Simulation summary

C2 La2 O1, (010) surface slab, thickness: approx. 9 Å, indexing: ordered cell, substitution: Si for outermost C
functional: hybrid DFT (HSE06)
work function φ: 3.2 eV

Ba2 Cu2 Ir1 O6(0001) surface (R-3m), Ba-terminated, with CuO3 beneath
functional: DFT (r2SCAN)
work function φ: 2.5 eV

Nb3 S8 Ti1(0 0 1) surface (P2/m)
functional: r²SCAN+rVV10
work function φ: 5.7 eV

Hf3 N1 Si1(1 3 0) surface (Cmcm), Si-terminated, with Hf beneath
functional: DFT (r2SCAN)
work function φ: 3.9 eV